Computed values

formula; space group; method; inverse screening length [Å⁻¹]
MgSn(PO4)2; C2/m; a fit to the RPA's screening (on r2SCAN's bands); 1.45
Na24Er7GaBr48; P-1; a fit to the RPA's screening (on r2SCAN's bands); 1.18
SrPdTeO6; P312; a fit to the RPA's screening (on r2SCAN's bands); 1.35
sodium lanthanum titanate (NaLaTi2O6); Pmc21; a fit to the RPA's screening (on r2SCAN's bands); 1.40
CaHgO2; C2/m; a fit to the RPA's screening (on r2SCAN's bands); 1.36
GaHf2SbO8; Immm; a fit to the RPA's screening (on r2SCAN's bands); 1.46
AgCdAlTe3; I-42d; a fit to the RPA's screening (on r2SCAN's bands); 1.14
Rb2TeS2; Cmc21; a fit to the RPA's screening (on r2SCAN's bands); 1.16